First-principles data

r2SCAN+rVV10 predicts that HgSn13Se26 (P-1) has a cell volume V of 1077 Å³, a number of formula units Z of 1 and a volume per atom of 26.92 Å³.

GGA-PBE gives Ni₂CeSiGe (I4mm, #107) a unit cell volume (Z = 2) of 161.4 Å³ and a volume per atom of 16.14 Å³.